| Compound | Symmetry | Case | Theory | Remark | Result |
|---|---|---|---|---|---|
| fayalite (Fe₂SiO₄) | - | - | Boltzmann equation in r2SCAN+U | - | proportion of κ_lat due to intermode phonon tunnelling at 300 K (Boltzmann transport, r²SCAN+U) 14.05 %; mean relative phonon linewidth at 300 K (BTE, r2SCAN+U) 3.18 % |
| Y₂Mo₃O₁₂ | Pba2 | fluorine on the oxygen site, site 4c at 0.18 0.37 0.64 | r2SCAN with HSE06 band edges | - | full width at half maximum of the emission band at 300 K for hole capture at charge 0 0.76 eV |
| B2 ZrPd | Pm3̄m | - | r2SCAN | - | average net Bader charge per Zr atom 1.54 e; average net Bader charge per Pd atom -1.54 e |
| Au₃Al₂GaSe₆ | C2/m | - | HSEsol | doubtful: it includes the strain energy of another functional's geometry | formation energy referenced to the R3̄m phases of AuAlSe₂ and AuGaSe₂ 0.637 meV atom⁻¹ |